{"compound": "Ca2LaMoO6", "space_group": "#2", "method": "r2SCAN+U", "Curie Weiss temperature [K]": 0.65}
{"compound": "FeCl2", "space_group": "#12", "method": "r2SCAN+U+rVV10", "Curie Weiss temperature [K]": 14, "lab value": "FeCl2 (R-3m): Curie-Weiss temperature = 20.4 K (magnetic susceptibility)"}
{"compound": "NiAlAtO6", "space_group": "#102", "method": "r2SCAN+U", "Curie Weiss temperature [K]": -49}
{"compound": "Sr2NiF6", "space_group": "#136", "method": "r2SCAN+U", "Curie Weiss temperature [K]": -0.28}
{"compound": "Cs4RuO5", "space_group": "C2", "method": "r2SCAN", "Curie Weiss temperature [K]": -11}
{"compound": "Fe(BF4)F", "space_group": "#15", "method": "r2SCAN+U", "Curie Weiss temperature [K]": -73}
{"compound": "Zr2PtAl3", "space_group": "#194", "method": "r2SCAN", "Curie Weiss temperature [K]": 102}
{"compound": "SnNbI6", "space_group": "#12", "method": "r2SCAN+rVV10", "Curie Weiss temperature [K]": -20}